Simulation summary

With PET-OMat-S (machine-learned potential), we obtain for IrPt₇Si₈ (space group No. 6) a volume of the conventional unit cell (Z = 1) of 242.8 Å³. Calculations on Ca₇Ir₁₆VO₄₈ (space group No. 1) with r2SCAN yield a volume of the conventional unit cell (Z = 1) of 896.4 Å³. With HSE06, we obtain for KRb₃Ag₄Se₄ (space group No. 107) a volume of the conventional unit cell of 676.2 Å³, a number of formula units Z of 2 and a volume per atom of 28.17 Å³. With r2SCAN, we obtain for BaGe₆N₈ (space group No. 44) a volume of the conventional unit cell of 429.9 Å³, a number of atoms in the cell of 30 and a volume per atom of 14.33 Å³. Calculations on Ti₈GeSi₇ (space group No. 2) with r2SCAN yield a volume of the conventional unit cell (32 atoms) of 476.2 Å³ and a volume per atom of 14.88 Å³. Calculations on B₅P₂AsSb₂ (space group No. 5) with optB86b-vdW yield a volume of the conventional unit cell of 289.7 Å³, a number of atoms in the cell of 20 and a volume per atom of 14.48 Å³. Calculations on Fe3Co3Pd (space group I4mm) with PET-OMat-S (machine-learned potential) yield a volume of the conventional unit cell (Z = 2) of 168.8 Å³ and a volume per atom of 12.06 Å³. With PET-OMat-S (machine-learned potential), we obtain for Sb₂RuFeO₆ (space group No. 25) (remark: doubtful: it relaxed to a cell whose proportions differ from the given one's by over 8%) a volume of the conventional unit cell of 143.9 Å³ and a number of formula units Z of 1. Calculations on AgPt (space group No. 187) with PBEsol yield a volume of the conventional unit cell of 31.29 Å³ and a number of formula units Z of 1. With r2SCAN, we obtain for B2 iron rhodium a volume of the conventional unit cell of 26.79 Å³ and a number of atoms in the cell of 2. Calculations on Bi₂Si₂O₅ (space group No. 5) with r²SCAN+rVV10 yield a volume of the conventional unit cell of 320.9 Å³, a number of atoms in the cell of 18 and a volume per atom of 17.83 Å³. With r²SCAN+rVV10, we obtain for Sn₃Se₄ (space group No. 12) a volume of the conventional unit cell (Z = 2) of 377.9 Å³. Calculations on WHf4C5 (space group R-3m) with SevenNet-0 (machine-learned potential) yield a volume of the conventional unit cell (hexagonal axes, 30 atoms) of 362.1 Å³. Calculations on Ag₂Ge₄Sb₅As (space group No. 8) with r²SCAN+SOC yield a volume of the conventional unit cell of 693.0 Å³ and a number of formula units Z of 2. With PET-OMAD-S (machine-learned potential), we obtain for HfTi₃ (space group No. 187) a volume of the conventional unit cell of 72.08 Å³, a number of formula units Z of 1 and a volume per atom of 18.02 Å³. With PBE, we obtain for Ta₃NbAsP₃ (space group No. 8) a volume of the conventional unit cell of 261.4 Å³ and a number of atoms in the cell of 16.